First-principles data

- MgCdS2 (I41/amd): DFT-HSE06 calculated lowest direct bandgap 2.57 eV, calculated E_g^SOC 1.83 eV
- NbZrC2 (R-3m, #166): DFT-r2SCAN elastic shear modulus 198 GPa, Young's modulus (Y) 477 GPa, Poisson ratio 0.21, density 7.16 g/cm3, bulk modulus 271 GPa, universal elastic anisotropy (A_U) 0.08; vs measured: Zr0.5Nb0.5C (alloy, Fm-3m): Young's modulus = 451 GPa (before irradiation)
- Sn4Ga2Ag3Li7 (P-43m, #215): r²SCAN+rVV10 mean atomic volume 17.8 Å³/atom
- MgLi2Br4 (Cmmm, #65), vacancy on the Br sublattice, 4g (0.26, 0, 0): DFT-HSE06 (remark: further charges may be stable) (1+/1-) thermodynamic transition level above the valence band edge 4.50 eV, (1+/1-) thermodynamic transition level below the conduction band edge 1.31 eV
- Ni8CoFe3 (Cmmm, #65), neutral vacancy on the Fe sublattice (next to 1 Co and 11 Ni), periodic cell with 24 atoms: DFT-PBEsol cell spin magnetic moment 26.73 Bohr magnetons, maximum local spin moment 2.740 Bohr magnetons
- ZrNbPd (P4/nmm): DFT-r2SCAN elastic shear modulus 50.6 GPa, Young's modulus (Y) 136 GPa, Poisson ratio 0.34, density 8.72 g/cm3, bulk modulus 145 GPa, universal elastic anisotropy (A_U) 0.41
- 3R-niobium diselenide (R3m, #160): DFT (LDA) N(E) within ~0.2 eV of E_F 0.873 states/eV per atom, Fermi velocity averaged over the Fermi surface 2.678 10⁵ m/s
- NbLi6RbO6 (R-3m, #166): r²SCAN shifted to the HSE06 gap ordinary index n_o at 589 nm (E ⊥ c) 1.89, refractive index along the c axis at 589 nm 1.85